DFT results

compound  symmetry  case  theory  isomer shift (IS) at the Ru site relative to Ru metal [mm/s]  Ru Mössbauer quadrupole coupling constant e²qQ [mm/s]  V_zz at the Ru nucleus [×10²¹ V/m²]  EFG asymmetry (Ru)
YRuRhSi2  I-4m2, #119  99Ru Mössbauer parameters  r²SCAN  -0.30  0.07  0.94  0.00
RuPdAs6  C2/m, #12  99Ru Mössbauer parameters  r²SCAN  -0.33  -0.10  -1.29  0.92